amorphous Ge36S50Te14 / r2SCAN+rVV10 (remark: a learned potential made the glass) / vibrational entropy at 300 K 4.13 k_B per atom / zero-point energy 36.8 meV/atom
GeO8Si2Sn in P2/m, monoclinic / DFT-r2SCAN / lowest optical phonon at the zone centre (negative if imaginary) 155.0 cm⁻¹ / mean linear thermal expansion coefficient at 300 K 4.136 10⁻⁶/K / mean Grüneisen parameter at 300 K 1.149 / heat capacity at constant pressure at 300 K 193.1 J/(mol K) / entropy at 298.15 K 146.6 J/(mol K)